Gd$_{2}$Co$_{3}$Ru$_{3}$B$_{4}$ [P6/mmm] by r²SCAN => unit cell volume (12 atoms) 144.2 Å³, volume per atom 12.02 Å³
γ-MoC [P-6m2] by GGA-PBE => volume of the unit cell (Z = 1) 20.75 Å³
TiNbWAg [Pmmm] by r²SCAN+SOC => unit cell volume 66.92 Å³, number of atoms in the cell 4, volume per atom 16.73 Å³
ScNbSi$_{2}$ [Pmc2$_{1}$] by GGA-PBE => unit-cell volume 131.2 Å³, number of formula units Z 2, volume per atom 16.40 Å³
CsSnF$_{3}$ [Cmcm] by r²SCAN+rVV10 => unit cell volume (20 atoms) 455.4 Å³
LaMgCo$_{2}$ [Pmma] by r²SCAN => unit-cell volume (Z = 2) 159.2 Å³
BaAlSiF [P4/nmm] by r²SCAN+D4+SOC => unit cell volume 172.7 Å³, number of atoms in the cell 8
BaSbAsP [Cm] by HSE => conventional cell volume (Z = 4) 473.7 Å³
WOI$_{2}$ [C2/m] by r²SCAN+rVV10 => volume of the conventional unit cell 881.3 Å³, number of atoms in the cell 32, volume per atom 27.54 Å³
Y$_{3}$HfO [Pm$\bar{3}$m] by GGA-PBEsol => unit-cell volume (5 atoms) 107.9 Å³
FeTaO4 [I-4m2] by HSE => unit-cell volume (Z = 2) 147.8 Å³
Ta$_{3}$As$_{5}$ [Pmmm] by GGA-PBE => volume of the unit cell 138.2 Å³, number of formula units Z 1